Compound  Space group  System  Theory  Remark  Formation energy for EF in the middle of the band gap [eV]
La2O2(SO4)  C2/c  F on O's site, site 8f at 0.25 0.49 0.62, in the growth that favours it most  r2SCAN with HSE06 band edges  -  0.63
HfRbF5  Cmce  native rubidium interstitial, in the growth limit that most favours this defect  r2SCAN with HSE06 band edges  further charges may be stable  -0.11
Nb2PS10  P21212  N on S's site, site 4c at 0.06 0.62 0.4, in the growth that favours it most  r2SCAN+rVV10 with HSE06 band edges  -  1.78
ScSr3P3  P2_1/c  magnesium-on-scandium substitution, in the growth limit that most favours this defect  r2SCAN+rVV10 with HSE06 band edges  -  0.54